Simulation summary

crystal & symmetry & functional & theoretical direct band gap [eV] \\
\hline
PbZn$_4$Se$_3$Te$_2$ & R3m & HSE06 & 0.809 \\